Calculated properties

crystal, space group, functional, remark, result
Ni3Zn, I4/mmm, r²SCAN, -, total spin moment 1.54 μB/formula unit
RbCoS2, R-3m, r2SCAN+rVV10, -, total spin moment 0.00 μB per formula unit
Sc2PtSn2, Immm, r²SCAN, the magnetic order is undecided, magnetic moment 0.42 μB/formula unit
TlNb3O8, Immm, r²SCAN, -, total spin moment per formula unit 0.00 μB
Ni4Al7Se2, P-3m1, r²SCAN, -, total magnetic moment 0.00 μB per formula unit
Rb2SrNpS4, P2/m, r2SCAN+rVV10, -, magnetic moment per formula unit 3.00 μB
Ba3NiO4, R-3c, GGA-PBEsol, -, net moment 2.0 μB/formula unit
beryllium arsenide, P-3m1, r2SCANh, -, magnetic moment 0.00 μB/formula unit
AlGeTe3, P-31m, r2SCAN+rVV10, -, net moment 0.00 μB/formula unit
SrCa(O2)2, R-3, r²SCAN, -, total spin moment 0.00 μB/formula unit
Ba9Cd4Sb8Te, Pbam, r2SCAN+rVV10, -, magnetic moment 0.00 μB/formula unit
MnFeAl, P3m1, r²SCAN, -, magnetic moment per formula unit 5.9 μB
Pb3Sn3Se5S, Cm, vdW-DF3-opt2, -, net moment 0.00 μB/formula unit
Ca2CoZnO2Se2, P3m1, HSE, not the ground state, magnetic moment 3.00 μB/formula unit
Hf6Pd4Pt4Al3Sn3, P-4m2, r²SCAN, -, M_tot 0.00 μB per formula unit
Pb2Sb3O9F, R-3, HSE06+D3, -, total magnetic moment 0.00 μB/formula unit